DFT results

compound; symmetry; method; result
RbTcF5; C2/c; r2SCAN meta-GGA; "nearest neighbours (Tc–F) 1.91 Å; nearest neighbours (Rb–F) 2.85 Å"
Au8Ga2Ge; C2/m; r2SCAN meta-GGA; "nearest neighbours (Au–Ga) 2.56 Å; nearest neighbours (Au–Ge) 2.63 Å; nearest neighbours (Au–Au) 2.83 Å"